[r2SCAN+rVV10] Cs3Sb2I9 (space group P-3m1): unit cell volume (14 atoms) = 631.0 Å³
[r2SCAN meta-GGA] ZrFe6Al6 (space group Immm, orthorhombic): unit cell volume (Z = 2) = 356.5 Å³
[r2SCAN+U+rVV10] InVBr3 (space group Pnma, orthorhombic): unit cell volume = 551.4 Å³, number of formula units Z = 4, volume per atom = 27.57 Å³
[r2SCAN meta-GGA] La2NiN2 (space group I4/mmm, tetragonal): unit cell volume (10 atoms) = 170.3 Å³
[OFR2] alpha-iron: unit cell volume = 21.88 Å³, number of atoms in the cell = 2
[DFT (PBEsol)] LaYAl2O6 (space group I-42m, tetragonal): unit cell volume = 208.9 Å³, number of formula units Z = 2, volume per atom = 10.45 Å³
[DFT (PBEsol)] AgAsSe2 (space group R-3m, rhombohedral): unit cell volume (hexagonal axes, Z = 3) = 246.6 Å³
[r2SCAN+D3(BJ)-ATM] Cd2Hg3STe4 (space group Cm, monoclinic): unit cell volume (20 atoms) = 656.2 Å³
[MACE-MPA-0 (machine-learned potential)] Ga4TeSeS2 (space group Cm, monoclinic): unit cell volume = 400.0 Å³, number of formula units Z = 2, volume per atom = 25.00 Å³
[r2SCAN meta-GGA] In2AlN2 (space group P2_1, monoclinic): unit cell volume = 1245 Å³, number of atoms in the cell = 80
[SCAN] bcc vanadium: unit cell volume (2 atoms) = 26.17 Å³
[MS2] MnAu3B2C2 (space group P-6m2, hexagonal): unit cell volume = 98.50 Å³, number of formula units Z = 1